Compound & Symmetry & Case & Method & Remark & Formation enthalpy [eV atom⁻¹] & expt. \\
\hline
CaIrO3-type magnesium metagermanate & - & - & r2SCAN & - & -2.21 & MgGeO3 (phase not stated): formation enthalpy = -1208.3 kJ/mol (298 K) \\
Sr3Ta2O2N4 & No. 139 & - & r2SCAN & - & -1.86 & - \\
Sr2YTaO6 & P21/c & - & BLYP & - & -3.34 & - \\
orthorhombic bismuth(III) selenide & - & - & r2SCAN+rVV10 & - & -0.43 & Bi2Se3 (R-3m): formation enthalpy = -33.5 kcal/mol (298 K, high-temperature calorimetry) \\
Ba2Sr3CaO6 & C2/m & - & r2SCAN+D3(BJ) & - & -2.96 & - \\
Sc3Cu4Ge4 & No. 71 & - & r2SCAN & - & -0.61 & - \\
Mg2CdTeS2 & No. 36 & - & r2SCAN+rVV10 & - & -1.20 & - \\
Ru2WAl & No. 225 & - & r2SCAN & - & -0.36 & - \\
VTaCSe2 & No. 156 & - & LDA & doubtful: it includes the strain energy of another functional's geometry & -0.77 & - \\
IrSn2 & No. 225 & - & r2SCAN & - & -0.30 & - \\
Cu2BeSnTe4 & No. 82 & - & HSE06+D3 & - & -0.24 & - \\
Y3NiSn3 & No. 12 & - & r2SCAN+rVV10 & - & -0.81 & - \\
ZrTiAg & I4mm & - & PBEsol & - & -0.09 & - \\
MnCu6Au2 & No. 12 & - & r2SCAN & - & -0.06 & - \\
CaCu4In & No. 216 & - & PBEsol & - & -0.18 & - \\
double perovskite NaLa2TaO6 & - & - & AM05 & doubtful: it includes the strain energy of another functional's geometry & -3.14 & - \\
Pr4NS3Cl3 & No. 186 & - & r2SCAN & - & -2.41 & - \\
HfTi2Sb & No. 63 & - & r2SCAN & - & -0.47 & - \\
PbCdSiS4 & No. 19 & - & r2SCAN+rVV10 & - & -0.76 & - \\
Zr3Co3Zn2Hg & No. 38 & Amm2 order with 50% unlike pairs & r2SCAN & - & -0.23 & - \\
K2AgIn3Se6 & No. 15 & - & r2SCAN & - & -0.93 & - \\
HfPd5In2 & No. 139 & - & r2SCAN & - & -0.68 & - \\
BaSrAg3 & No. 63 & - & r2SCAN & - & -0.28 & - \\
TiHfCN & Pmm2 & - & PBEsol & - & -0.85 & - \\